DFT results

Ga₂Al₂As₃P in Cmm2, no. 35 by DFT (r2SCAN) -> lowest optical phonon at the zone centre (negative if imaginary) 81.74 cm⁻¹, mean linear thermal expansion coefficient at 300 K 4.654 10⁻⁶/K, mean Grüneisen parameter at 300 K 0.658, heat capacity at constant pressure at 300 K 178.08 J/(mol K), entropy at 298.15 K 222.56 J/(mol K)